crystal & space group & method & result \\
\hline
monoclinic LaAcCs2TeS3 & Pm & GGA-PBEsol & volume of the conventional unit cell 281.4 Å³; number of atoms in the cell 8; volume per atom 35.18 Å³ \\
cubic PdOsAs & F-43m & optB88-vdW & volume of the conventional unit cell 199.6 Å³; number of atoms in the cell 12 \\
orthorhombic GaInSc2N4 & Cmmm & GGA-PBEsol & volume of the conventional unit cell 178.0 Å³; number of formula units Z 2 \\
tetragonal KRbP6 & I422 & GGA-PBEsol & volume of the conventional unit cell 489.5 Å³; number of formula units Z 2; volume per atom 30.60 Å³ \\
Ba5La3S8 & R-3m & r2SCAN+rVV10 & volume of the conventional unit cell (hexagonal axes) 1404 Å³; number of atoms in the cell 48 \\
monoclinic Ge5SnN8 & Pm & GGA-PBE & volume of the conventional unit cell 187.4 Å³; number of atoms in the cell 14 \\
La12Ni6Ag & Im-3 & r2SCAN meta-GGA & volume of the conventional unit cell (Z = 2) 1045 Å³ \\
triclinic Sc2Cs4S5 & P-1 & r2SCAN meta-GGA & volume of the conventional unit cell (22 atoms) 811.4 Å³ \\
monoclinic Pt2Ge2TeS & P2_1 & PBE0-1/3+SOC & volume of the conventional unit cell 222.7 Å³; number of formula units Z 2; volume per atom 18.56 Å³ \\
monoclinic PtTe5 & P2/m & r2SCAN meta-GGA & volume of the conventional unit cell (6 atoms) 180.7 Å³; volume per atom 30.12 Å³ \\
NaBrF & I4/mmm & PET-MAD-S 1.6+D3(BJ) (machine-learned potential) & volume of the conventional unit cell (Z = 4) 225.7 Å³; volume per atom 18.81 Å³ \\
tetragonal Rb4ICl3 & I4/mmm & r2SCAN+rVV10 & volume of the conventional unit cell 623.7 Å³; number of atoms in the cell 16 \\